Simulation summary

BaMg$_3$Zn$_2$ (No. 191) was studied in r²SCAN, where its density equals 3.77 g/cm³, its energy above competing phases equals 13 meV/atom, its cohesive energy equals 1.83 eV/atom and its states at Fermi level equals 0.48 per eV per atom. Within TASK, Mg$_2$Hg$_2$TeSe$_3$ (No. 8) is found to have a mean electron mass of 0.20 electron masses. Ba$_2$SnSbO$_6$ (No. 225) was studied in r²SCAN, where its electrons per atom (filled shells, Ba 5p) equals 5.9, its band centre from the Fermi level (filled shells, Ba 5p) equals -13.75 eV, its electrons per atom (filled shells, Sn 5s) equals 0.8, its band centre from the Fermi level (filled shells, Sn 5s) equals -7.97 eV, its electrons per atom (filled shells, Sn 5p) equals 0.9 and its band centre from the Fermi level (filled shells, Sn 5p) equals -6.88 eV. Within r2SCAN+rVV10, C$_{17}$H$_{23}$ (No. 147) is found to have an energy of formation of -0.16 eV per atom. Within r2SCAN+rVV10 with HSE06 band edges, cubic HfO$_2$(111) covered by BaAg$_2$(112) (remark: this method failed a lab check: a barrier's change between two metals on one substrate) is found to have an electron barrier of 0.84 eV and a hole barrier of 4.59 eV. Within r²SCAN, a neutral Ac vacancy in AcOH (R-3m) (24-atom cell) is found to have a net spin moment of the cell of 3 μB and a largest spin moment on one atom of 0.422 μB. Mn11Si5 (Pm-3m) was studied in r2SCAN+SOC, where its spin magnetisation equals 0.07 T. Within r²SCAN, Ti$_2$AlN in contact with diamond(111) is found to have an interface energy of 1.05 J/m². Ba2Au2AsSb (P-6m2) was studied in MACE-MPA-0 (machine-learned potential), where its volume equals 29.9 Å³ per atom. Within r2SCAN+rVV10, Ag$_4$Bi$_3$GeTe$_8$ (No. 166) is found to have a mean interband ε2 from 800 to 2500 nm of 7.0. Within r²SCAN, the (001) face of beta′-molybdic anhydride (top layer half a plane of O, then Mo$_2$O$_3$, O, O, Mo$_2$O$_3$ and 4 O) is found to have a filled surface states above valence top of 0.17 eV, an empty surface states below conduction bottom of 0.25 eV and a tensile surface stress averaged over directions of 0.7 N/m. Ni$_4$CoO$_8$ (No. 12) was studied in r2SCAN+U, where its shear modulus equals 72.4 GPa, its Young's modulus equals 184 GPa, its Poisson ratio equals 0.27, its density equals 5.40 g/cm³, its hydrostatic bulk modulus equals 122 GPa and its universal anisotropy index equals 1.2.